First-principles data

SevenNet-l3i5 (machine-learned potential) run on TiCo5Al4 (space group P4/mmm, tetragonal) finished: unit-cell volume (Z = 1) = 119.4 Å³
DFT (r2SCAN) run on gold(III) phosphate (AuPO4) (space group C2/c, monoclinic) finished: unit-cell volume = 340.2 Å³, number of formula units Z = 4, volume per atom = 14.17 Å³
DFT-PBEsol run on hafnium titanate (HfTiO4) (space group Pmc21, orthorhombic) finished: unit-cell volume (12 atoms) = 219.3 Å³
DFT (r2SCAN) run on Ra3Au (space group P-3m1) finished: unit-cell volume = 239.4 Å³, number of atoms in the cell = 4
DFT-PBEsol run on Ca2MgH6 (space group P-3m1, trigonal) finished: unit-cell volume = 90.42 Å³, number of formula units Z = 1
DFT (LDA) run on cubic potassium zinc fluoride finished: unit-cell volume = 62.31 Å³, number of formula units Z = 1
PBE+U run on RbK2Ni2O4 (space group Cmcm, orthorhombic) finished: unit-cell volume = 611.6 Å³, number of atoms in the cell = 36
DFT-PBEsol run on Ba2Sr3Pt (space group C2/m, monoclinic) (remark: doubtful: it relaxed to a cell whose proportions differ from the given one's by over 8%) finished: unit-cell volume = 566.1 Å³, number of atoms in the cell = 12
r²SCAN+rVV10 run on Cd32Be7AuTe40 (space group I-4) finished: unit-cell volume (Z = 2) = 5106 Å³, volume per atom = 31.91 Å³
DFT-PBEsol run on Hf4Rh4Sb3As (space group P-43m) finished: unit-cell volume = 235.0 Å³, number of formula units Z = 1
r²SCAN+rVV10 run on IrF2I2 (space group Cmmm, orthorhombic) finished: unit-cell volume = 200.3 Å³, number of atoms in the cell = 10
DFT (r2SCAN) run on TiRhAl5 (space group P4/mmm, tetragonal) finished: unit-cell volume = 111.8 Å³, number of formula units Z = 1, volume per atom = 15.97 Å³
DFT-PBEsol run on CdIn2GeO6 (space group P-6m2, hexagonal) finished: unit-cell volume (Z = 1) = 130.9 Å³, volume per atom = 13.09 Å³
DFT (r2SCAN) run on GaAl2N3 (space group C222) finished: unit-cell volume = 257.8 Å³, number of atoms in the cell = 24
MACE-MPA-0 (machine-learned potential) run on antiperovskite Sr3SnO (space group Pm-3m, cubic) finished: unit-cell volume = 137.4 Å³, number of atoms in the cell = 5
DFT-PBEsol run on Co2NiSn (space group Fm-3m) finished: unit-cell volume = 199.7 Å³, number of formula units Z = 4, volume per atom = 12.48 Å³
r²SCAN+rVV10 run on OsIn2Ga (space group P42/mnm, tetragonal) finished: unit-cell volume (Z = 4) = 335.0 Å³, volume per atom = 20.94 Å³
PET-OMAD-S (machine-learned potential) run on K2Pb2S3 (space group C2/m, monoclinic) finished: unit-cell volume (14 atoms) = 449.0 Å³, volume per atom = 32.07 Å³
DFT (r2SCAN) run on Pd6CuAl2 (space group Fmmm) finished: unit-cell volume = 508.0 Å³, number of formula units Z = 4
DFT (r2SCAN) run on PdAsO4 (space group I41md, tetragonal) finished: unit-cell volume = 252.4 Å³, number of atoms in the cell = 24, volume per atom = 10.52 Å³
DFT-PBEsol run on AuBiIn (space group F-43m, cubic) finished: unit-cell volume = 311.5 Å³, number of formula units Z = 4
r²SCAN+D3(BJ) run on HfSn2S5Se (space group Cm, monoclinic) finished: unit-cell volume = 422.3 Å³, number of atoms in the cell = 18
DFT (r2SCAN) run on Ge2ClF4 (space group P1) finished: unit-cell volume (Z = 2) = 263.1 Å³, volume per atom = 18.79 Å³
DFT (r2SCAN) run on PtPd2Te6 (space group R-3, rhombohedral) finished: unit-cell volume (hexagonal axes, 27 atoms) = 684.1 Å³